Simulation summary

Task: estimate the r2SCAN+rVV10 result for Ba3Cu2Zn2As4 (P-3m1).
Answer: volume-normalized absorption cross section of a small nanosphere in water (400–700 nm) 11 μm²/μm³ and volume-normalized absorption cross section of a small nanosphere in water (700–1350 nm) 0.96 μm²/μm³

Q: What does DFT-r2SCAN give for CaPdAl9 (P63/mmc)?
A: The volume-normalized absorption cross section of a small nanosphere in water (400–700 nm) is 7.9 μm²/μm³ and the volume-normalized absorption cross section of a small nanosphere in water (700–1350 nm) is 2.8 μm²/μm³.

Task: estimate the DFT-r2SCAN result for Sr2CuZn3Sn4 (P-4m2).
Answer: volume-normalized absorption cross section of a small nanosphere in water (400–700 nm) 12 μm²/μm³ and volume-normalized absorption cross section of a small nanosphere in water (700–1350 nm) 6.2 μm²/μm³

Q: What does r2SCAN+rVV10 give for La2Fe2I (P63/mmc)?
A: The volume-normalized absorption cross section of a small nanosphere in water (400–700 nm) is 16 μm²/μm³ and the volume-normalized absorption cross section of a small nanosphere in water (700–1350 nm) is 4.3 μm²/μm³.

Task: estimate the DFT-r2SCAN result for LaIrSi (P63/mmc).
Answer: volume-normalized absorption cross section of a small nanosphere in water (400–700 nm) 18 μm²/μm³ and volume-normalized absorption cross section of a small nanosphere in water (700–1350 nm) 6.5 μm²/μm³

Q: What does DFT-r2SCAN give for LaPd5As2 (Immm)?
A: The volume-normalized absorption cross section of a small nanosphere in water (400–700 nm) is 19 μm²/μm³ and the volume-normalized absorption cross section of a small nanosphere in water (700–1350 nm) is 6.9 μm²/μm³.

Q: What does DFT-r2SCAN give for Pd8TeSe2 (C2/m)?
A: The volume-normalized absorption cross section of a small nanosphere in water (400–700 nm) is 17 μm²/μm³ and the volume-normalized absorption cross section of a small nanosphere in water (700–1350 nm) is 4.9 μm²/μm³.

Task: estimate the DFT-r2SCAN result for Ta4Rh5Ir (P-1).
Answer: volume-normalized absorption cross section of a small nanosphere in water (400–700 nm) 9.3 μm²/μm³ and volume-normalized absorption cross section of a small nanosphere in water (700–1350 nm) 3.8 μm²/μm³

Task: estimate the DFT-r2SCAN result for Ag5Au2Zn (Pbam).
Answer: volume-normalized absorption cross section of a small nanosphere in water (400–700 nm) 37 μm²/μm³ and volume-normalized absorption cross section of a small nanosphere in water (700–1350 nm) 0.79 μm²/μm³

Task: estimate the DFT-r2SCAN result for Ta3Co (Pm-3n).
Answer: volume-normalized absorption cross section of a small nanosphere in water (400–700 nm) 8.9 μm²/μm³ and volume-normalized absorption cross section of a small nanosphere in water (700–1350 nm) 2.5 μm²/μm³

Task: estimate the DFT-r2SCAN result for Hf2V3Mo (R-3m).
Answer: volume-normalized absorption cross section of a small nanosphere in water (400–700 nm) 9.7 μm²/μm³ and volume-normalized absorption cross section of a small nanosphere in water (700–1350 nm) 3.8 μm²/μm³

Q: What does DFT-r2SCAN give for TiCu2Zn (P4/mmm)?
A: The volume-normalized absorption cross section of a small nanosphere in water (400–700 nm) is 20 μm²/μm³ and the volume-normalized absorption cross section of a small nanosphere in water (700–1350 nm) is 5.8 μm²/μm³.